Q: What does r2SCAN+U give for a neutral V_Mo center in Mo2O3 in R-3c, no. 167 (Mo-rich conditions)?
A: The change in total magnetic moment is 0.0 μ_B.

Q: What does r2SCAN+U give for a neutral V_Ba center in Mn2Ba3O8 in R-3m, no. 166 (Wyckoff position 6c at (0, 0, 0.21), Ba-rich limit)?
A: The change in total magnetic moment is 0.1 μ_B.

Task: estimate the r2SCAN+U result for a neutral O vacancy in ZnV3O8 in Iba2 (site 8c at 0.22 0.42 0.35, O-rich).
Answer: change in total magnetic moment 2 μ_B

Q: What does DFT (r2SCAN) give for a neutral V_Si center in hardystonite (ZnCa2Si2O7) (Si-rich conditions)?
A: The change in total magnetic moment is 0.0 μ_B.

Task: estimate the DFT (r2SCAN) result for a neutral Si vacancy in CaSi2B2O8 in Pnma (Si-rich).
Answer: change in total magnetic moment 0.0 μ_B

Task: estimate the DFT (r2SCAN) result for a neutral V_Mg center in HgMg2S3 in Fdd2, no. 43 (8a site (0, 0, 0), Mg-rich conditions).
Answer: change in total magnetic moment 0.0 μ_B

Q: What does r2SCAN+U give for a neutral Co vacancy in CoTi2O2(PO4)2 in P21/c (Co-rich)?
A: The change in total magnetic moment is -1 μ_B.

Task: estimate the r2SCAN+rVV10 result for a neutral V_Ge center in ordered GeSe0.75S0.25 in P-1, no. 2 (2i site at (0.24, 0.87, 0.38), Ge-rich conditions).
Answer: change in total magnetic moment 0.0 μ_B